First-principles data

Cd4SnSe5 [I4/mmm, no. 139], +1% uniaxial strain along [110] by HSE06 → density of states within about 0.2 eV of the Fermi level 0.095 states/eV per atom, energy relative to the unstrained cell 0.667 meV/atom, uniaxial stress, positive in tension 0.916 GPa
Ba2Cu3O6 [P2/m] by r²SCAN → gap slope with pressure -6.6 meV/GPa, theoretical gap slope with log volume 0.48 eV, theoretical least direct gap slope with log volume 0.42 eV, log moment slope with log volume 0.34, hydrostatic bulk modulus 72.9 GPa
Tl3FeF6 [P2_1/c, no. 14] by r2SCAN+U → field gradient Vzz (Fe) 0.89 ×10²¹ V/m², field gradient's asymmetry (Fe) 0.65
KLi2AcAs2 [P-3m1] by r2SCAN+rVV10 → field gradient Vzz (K) -1.48 ×10²¹ V/m², field gradient's asymmetry (K) 0.00, quadrupole coupling size (K) 2.16 MHz, highest NQR line (K) 1.08 MHz, field gradient Vzz (Li) 0.31 ×10²¹ V/m², field gradient's asymmetry (Li) 0.00
CuAsTe3 [Cmc21] by optPBE-vdW (remark: doubtful: it includes the strain energy of another functional's geometry) → formation energy 0.04 eV/atom
10H-zinc(II) sulfide, -0.8% biaxial strain in the (0001) plane by r²SCAN → lattice constant a 3.779 Å, lattice constant c 31.29 Å, density 4.180 g/cm³, mean distance to the nearest neighbour 2.323 Å, shortest distance from S to its first shell of neighbours 2.323 Å, longest distance from S to its first shell of neighbours 2.334 Å; vs expt.: unstrained ZnS (phase not stated): density 4.079 g/cm³ (300 K); unstrained ZnS (wurtzite 10H, P63mc): a = 3.824, c = 31.2 Å
Rb4HClBr2 [P2/m] by r²SCAN (remark: without LO-TO splitting) → highest zone-center phonon frequency 461 cm-1
Mg4SnSi [P4/mmm] by r²SCAN → shear modulus 42.6 GPa, Young's modulus 100 GPa, Poisson ratio 0.18, density 2.88 g/cm³, hydrostatic bulk modulus 51.5 GPa, universal anisotropy index 0.00